Calculated properties

r²SCAN+rVV10 with HSE06 band edges predicts that the Ba2OTe(001) (P4/nmm)/InP(110) (F-43m) heterojunction has a valence offset (film less substrate) of -0.0698 eV and a conduction offset (film less substrate) of 0.964 eV.
r²SCAN+rVV10 with HSE06 band edges gives the InGaSb2(100) (P-4m2) [zincblende (110)]/KI(100) (Fm-3m) heterojunction a valence offset (film less substrate) of 2.11 eV and a conduction offset (film less substrate) of -2.49 eV.
r²SCAN+rVV10 with HSE06 band edges gives the Sm2O2S(01-11) (P-3m1)/RbLaO2(10-14) (R-3m) heterojunction, lattice match 2 (remark: 4f levels left out) a valence offset (film less substrate) of 0.414 eV and a conduction offset (film less substrate) of -0.399 eV.
r²SCAN+rVV10 with HSE06 band edges gives the CaTiO3(001) (Pnma)/Si(110) (Fd-3m) heterojunction a valence offset (film less substrate) of -3.55 eV and a conduction offset (film less substrate) of -0.74 eV.
r²SCAN+rVV10 with HSE06 band edges predicts that the YSF(0001) (P6_3/mmc)/MoTe2(0001) (P6_3/mmc) heterojunction has a valence offset (film less substrate) of -1.41 eV and a conduction offset (film less substrate) of 0.92 eV.
r²SCAN+rVV10 with HSE06 band edges gives the SrS(100) (Fm-3m)/BN(110) (F-43m) heterojunction a valence offset (film less substrate) of 2.56 eV and a conduction offset (film less substrate) of 0.181 eV.
r²SCAN+rVV10 with HSE06 band edges predicts that P21/m ZrS3(001) on P-4m2 CdZnTe2(112) [zincblende (110)] has a valence offset (film less substrate) of -1.28 eV and a conduction offset (film less substrate) of -0.84 eV.
r²SCAN+rVV10 with HSE06 band edges gives the WSe2(0001) (P6_3/mmc)/MgAl2O4(111) (Fd-3m) heterojunction a valence offset (film less substrate) of 0.50 eV and a conduction offset (film less substrate) of -5.36 eV.
r²SCAN+rVV10 with HSE06 band edges gives the TlSe(100) (I4/mcm)/LaBr3(10-10) (P6_3/m) heterojunction a valence offset (film less substrate) of 1.91 eV and a conduction offset (film less substrate) of -1.97 eV.
r²SCAN+rVV10 with HSE06 band edges gives the BaTiO3(100) (Amm2)/Te(10-10) (P3_121) heterojunction a valence offset (film less substrate) of -2.48 eV and a conduction offset (film less substrate) of 0.619 eV.
r²SCAN+rVV10 with HSE06 band edges predicts that P63/mmc MoTe2(0001) on Pnma LaYO3(110) has a valence offset (film less substrate) of 0.99 eV and a conduction offset (film less substrate) of -4.15 eV.
r²SCAN+rVV10 with HSE06 band edges gives the ZrO2(001) (P4_2/nmc)/MgGeP2(001) (I-42d) heterojunction a valence offset (film less substrate) of -3.61 eV and a conduction offset (film less substrate) of -0.01 eV.
r²SCAN+rVV10 with HSE06 band edges gives the Ag2ZnSnS4(001) (I-42m)/K2Pt(110) (Fm-3m) heterojunction a valence offset (film less substrate) of -0.76 eV and a conduction offset (film less substrate) of -1.26 eV.
r²SCAN+rVV10 with HSE06 band edges predicts that the KF(100) (Fm-3m)/MoS2(0001) (P6_3/mmc) heterojunction has a valence offset (film less substrate) of -2.37 eV and a conduction offset (film less substrate) of 4.59 eV.
r²SCAN+rVV10 with HSE06 band edges predicts that the Si2CN4(100) (Aea2)/Sn2S3(001) (Pnma) heterojunction has a valence offset (film less substrate) of -2.25 eV and a conduction offset (film less substrate) of 2.30 eV.
r²SCAN+rVV10 with HSE06 band edges gives the SrBi2O4(100) (C2/m)/Ga4GeO8(001) (C2/m) heterojunction a valence offset (film less substrate) of 3.02 eV and a conduction offset (film less substrate) of 2.31 eV.
r²SCAN+rVV10 with HSE06 band edges predicts that R-3m RbLuS2(0001) on Cmcm Ta3N5(001) has a valence offset (film less substrate) of 1.95 eV and a conduction offset (film less substrate) of 2.95 eV.
r²SCAN+rVV10 with HSE06 band edges predicts that the HfSe2(0001) (P-3m1)/GaSe(0001) (P6_3/mmc) heterojunction has a valence offset (film less substrate) of -0.392 eV and a conduction offset (film less substrate) of -1.19 eV.
r²SCAN+rVV10 with HSE06 band edges gives the InP(100) (F-43m)/SrTiO3(100) (Pm-3m) heterojunction a valence offset (film less substrate) of 2.63 eV and a conduction offset (film less substrate) of 0.675 eV.
r²SCAN+rVV10 with HSE06 band edges predicts that the GeO2(110) (P4_2/mnm)/GaSb(110) (F-43m) heterojunction has a valence offset (film less substrate) of -3.67 eV and a conduction offset (film less substrate) of -0.537 eV.
r²SCAN+rVV10 with HSE06 band edges gives the CaF2(111) (Fm-3m)/Tl2PtCl6(111) (Fm-3m) heterojunction a valence offset (film less substrate) of -2.02 eV and a conduction offset (film less substrate) of 4.91 eV.
HSE06 gives the AgInTe2(001) (I-42d)/ZnSnSb2(100) (I-42d) heterojunction, lattice match 2 (remark: not checked against measurements) a valence offset (film less substrate) of -0.24 eV and a conduction offset (film less substrate) of 0.20 eV.
r²SCAN+rVV10 with HSE06 band edges predicts that the SrCuAs(0001) (P6_3/mmc)/Al2O3(0001) (R-3c) heterojunction has a valence offset (film less substrate) of 5.67 eV and a conduction offset (film less substrate) of -2.00 eV.
r²SCAN+rVV10 with HSE06 band edges predicts that the CuBr(100) (F-43m)/AlGaAs2(001) (P-4m2) [zincblende (100)] heterojunction, lattice match 4 (remark: not checked against measurements) has a valence offset (film less substrate) of -0.04 eV and a conduction offset (film less substrate) of 0.40 eV.
r²SCAN+rVV10 with HSE06 band edges gives the PbS(111) (Fm-3m)/BaSe3(100) (P-42_1m) heterojunction a valence offset (film less substrate) of 0.665 eV and a conduction offset (film less substrate) of -0.750 eV.
r²SCAN+rVV10 with HSE06 band edges predicts that Fm-3m GeTe(111) on I41/amd YVO4(100) has a valence offset (film less substrate) of 4.17 eV and a conduction offset (film less substrate) of 0.000572 eV.
r²SCAN+rVV10 with HSE06 band edges gives the Cs2S(100) (Pnma)/Mg2Sn(110) (Fm-3m) heterojunction a valence offset (film less substrate) of -0.12 eV and a conduction offset (film less substrate) of 3.05 eV.
r²SCAN+rVV10 with HSE06 band edges gives the AlN(10-10) (P6_3mc)/ZnTe(100) (F-43m) heterojunction a valence offset (film less substrate) of -2.04 eV and a conduction offset (film less substrate) of 1.57 eV.
r²SCAN+rVV10 with HSE06 band edges predicts that the AlGaAs2(001) (P-4m2) [zincblende (100)]/ZnSnSb2(100) (I-42d) heterojunction has a valence offset (film less substrate) of -0.91 eV and a conduction offset (film less substrate) of 0.48 eV.
r²SCAN+rVV10 with HSE06 band edges predicts that the MoS2(0001) (R3m)/HfO2(111) (Fm-3m) heterojunction has a valence offset (film less substrate) of 2.23 eV and a conduction offset (film less substrate) of -1.79 eV. When the interface of HfO2 with MoS2 is measured, the conduction band offset is 1.52 eV (HfO2's edge is the higher, monolayer MoS2).
r²SCAN+rVV10 with dielectric-dependent hybrid r²SCAN band edges predicts that the GaSb(100) (F-43m)/AlInAs2(001) (P-4m2) [zincblende (100)] heterojunction, lattice match 4 (remark: not checked against measurements) has a valence offset (film less substrate) of 0.91 eV and a conduction offset (film less substrate) of -0.11 eV.
r²SCAN+rVV10 with HSE06 band edges gives I4/mmm Ba3In2O6(001) on F-43m ZnTe(100) a valence offset (film less substrate) of -1.89 eV and a conduction offset (film less substrate) of -1.81 eV.